Within r²SCAN, KPdF6 (R-3m) is found to have a spectral extent of optical hyperbolicity of 0.05 eV and an absorptive part ε<sub>2</sub> of the interband dielectric function averaged from 800 to 2500 nm of 1.1.

Within r²SCAN, AuBa2N (Cmcm) is found to have a cell length a of 3.873 Å, a cell length b of 19.98 Å, a cell parameter along the c axis of 5.667 Å, a volumetric mass density of 7.354 g/cm3, a mean nearest-neighbour distance of 2.855 Å and a distance from nitrogen to the closest atom in its first coordination shell of 2.704 Å.

Within r²SCAN, Eu<sub>3</sub>UO<sub>6</sub> (R-3) is found to have a worst-axis ρ<sub>0λ</sub> of 148 ×10⁻¹⁶ Ω m² and a degree of spin polarization of the current of 100 %.

amorphous Al57Si43 oxynitride with 49% N was studied in r²SCAN+rVV10 (remark: a learned potential made the glass), where its electronic dielectric constant equals 3.43 and its static dielectric constant (electronic + ionic) equals 9.03.

Within GGA-PBEsol, Rb<sub>3</sub>CuI<sub>2</sub> (Immm) (on the lattice of Rb3AuI2) (remark: without LO-TO splitting) is found to have a maximum zone-center phonon frequency (no LO-TO splitting) of 85 cm-1.

Within r²SCAN with HSE06 band edges, a C-on-O substitution in beta-Li<sub>3</sub>PO<sub>4</sub> (site 4b at 0.21 0.69 0.4, in the growth that favours it most) is found to have a defect formation energy at the valence band maximum (q = +3) of -1.52 eV, a defect formation energy at the valence band maximum (q = +1) of 1.90 eV, a defect formation energy at the valence band maximum (q = 0) of 4.13 eV, a defect formation energy at the valence band maximum (q = -1) of 9.04 eV and a defect formation energy at the valence band maximum (q = -2) of 15.44 eV.

CrLuBa3S6 (R-3c) was studied in r²SCAN+rVV10, where its Cr–S nearest-neighbor distance equals 2.46 Å, its Lu–S nearest-neighbor distance equals 2.67 Å and its Ba–S nearest-neighbor distance equals 3.16 Å.

Ca<sub>2</sub>PtCu<sub>3</sub>Sn<sub>4</sub> (P-4m2) was studied in r²SCAN, where its absorptive part of the interband relative permittivity at 3 eV equals 10 and its absorptive part of the interband relative permittivity at 5 eV equals 6.6.

LiAg2NbSeS3 (Cm) was studied in r²SCAN, where its average electron effective mass equals 1.31 mₑ.

YBrClI (P-1) (+0.5% uniaxial strain along [010]) was studied in rVV10, where its V/N equals 30.6 Å3/atom.

Ca<sub>2</sub>Zn<sub>2</sub>Ga (Immm) was studied in r²SCAN, where its modulus of the zinc nuclear quadrupole coupling e²Qq/h equals 5.79 MHz, its highest Zn NQR frequency equals 1.54 MHz, its EFG V<sub>zz</sub> (Ga) equals 4.04 ×10²¹ V/m², its EFG asymmetry parameter η at the Ga site equals 0.41, its modulus of the gallium nuclear quadrupole coupling e²Qq/h equals 16.7 MHz and its highest Ga NQR frequency equals 8.57 MHz.

Within r²SCAN+rVV10 with HSE06 band edges, a F-on-Se substitution in Ba<sub>2</sub>AsSe<sub>3</sub>Br (Pnma) (site 8d at 0.21 0.0 0.42) is found to have a ZPL energy for hole capture by the -1 charge state of 1.51 eV, a reorganisation energy λ for hole capture by a centre of charge -1 of 0.58 eV, a mean energy of the phonons coupled to hole capture by a centre of charge -1 of 17 meV, a classical hole capture barrier from the configuration coordinate diagram (initial charge -1) of 0.37 eV, a free-to-bound emission peak (radiative hole capture, initial q = -1) of 0.93 eV and a PL FWHM (300 K, hole capture, initial charge -1) of 0.42 eV.

Within r²SCAN shifted to the HSE06 gap, ordered VRuSb<sub>0.5</sub>As<sub>0.5</sub> (Pm) is found to have a n(0) of 4.66, an optical dielectric constant of 21.7, a 589 nm refractive index of 6.23, a long-wavelength refractive-index anisotropy of 0.020, a birefringence value (Δn) at λ = 589 nm of 0.157 and a direct absorption onset at α = 1 μm⁻¹ of 1.60 eV.

Within r²SCAN, MgSO<sub>3</sub> (R-3) is found to have an EFG V<sub>zz</sub> (Mg) of 1.04 ×10²¹ V/m², an EFG asymmetry parameter η at the Mg site of 0.89, a modulus of the magnesium nuclear quadrupole coupling e²Qq/h of 4.99 MHz, a highest Mg NQR frequency of 1.34 MHz, an EFG V<sub>zz</sub> (S) of -22.4 ×10²¹ V/m² and an EFG asymmetry parameter η at the S site of 0.01.

A Li-on-Ca substitution in CaPbF<sub>6</sub> (Fm-3m) was studied in r²SCAN with HSE06 band edges (remark: further charges may be stable), where its 0–0 transition energy for electron capture starting from charge state 0 equals 3.25 eV, its reorganisation energy λ for electron capture by a centre of charge 0 equals 2.02 eV, its mean phonon energy of the q → q − 1 electron-capture transition with q = 0 equals 37 meV, its lower bound on the Huang–Rhys factor S for electron capture in charge state 0 equals 54.2, its classical NMP barrier (e⁻ capture, initial charge state 0) equals 0.19 eV and its free-to-bound emission peak (radiative electron capture, initial q = 0) equals 1.23 eV.

MgTe (R-3m) was studied in HSE, where its optical dielectric constant equals 4.99, its n equals 2.23, its optical birefringence equals 0.106, its reflectivity below the band gap equals 0.145 and its electronic polarizability α<sub>e</sub> equals 9.01 Å³ per formula unit.

Cs<sub>4</sub>CaNi<sub>3</sub>F<sub>12</sub> (R-3m) was studied in HSE, where its optical dielectric constant equals 2.34, its n equals 1.53, its optical birefringence equals 0.011, its reflectivity below the band gap equals 0.044 and its electronic polarizability α<sub>e</sub> equals 24.7 Å³ per formula unit.

Within r²SCAN+rVV10, La6SeBr8 (R-3) is found to have a real permittivity ε′ at 633 nm of 1.3 and an imaginary part of the relative permittivity at 633 nm of 11.

zinc-blende GaP (F-43m) was studied in GW (G0W0@r²SCAN), where its calculated E<sub>g</sub> equals 2.42 eV. In the lab, it shows a band gap of 2.25 eV (zincblende, 300 K).

Within r²SCAN+rVV10, a Cs-on-Ba substitution (site 3 of 3) in Ba<sub>4</sub>Nb<sub>2</sub>O<sub>9</sub> (P6<sub>3</sub>/m) (1 in 8) is found to have a calculated largest E<sub>g</sub> near the Fermi energy of 3.836 eV and a calculated ε(lowest unoccupied) − ε(highest occupied) of 0.102 eV.

Within r²SCAN, NbMn<sub>2</sub>Co<sub>3</sub> (Cmmm) is found to have a worst-axis ρ<sub>0λ</sub> of 25.8 ×10⁻¹⁶ Ω m² and a degree of spin polarization of the current of 52 %.

Within r²SCAN, SrCa2Mg2Ga2 (R-3m) is found to have a PDOS(E<sub>F</sub>) of strontium 4d orbitals per eV per atom of Sr of 0.30, a PDOS(E<sub>F</sub>) of calcium 3d orbitals per eV per atom of Ca of 0.39, a PDOS(E<sub>F</sub>) of gallium 4s orbitals per eV per atom of Ga of 0.004 and a PDOS(E<sub>F</sub>) of gallium 4p orbitals per eV per atom of Ga of 0.39.

NaAg<sub>2</sub>PSe<sub>4</sub> (I-42m) was studied in r²SCAN+rVV10, where its splitting of the top two valence bands equals 0.88 eV.

Interstitial H in ordered Ge<sub>0.3125</sub>Si<sub>0.6875</sub> (P1) (in the growth that favours it most) was studied in r²SCAN with HSE06 band edges, where its defect formation energy at the valence band maximum (q = +1) equals 1.66 eV, its defect formation energy at the valence band maximum (q = 0) equals 2.42 eV and its defect formation energy at the valence band maximum (q = -1) equals 2.72 eV.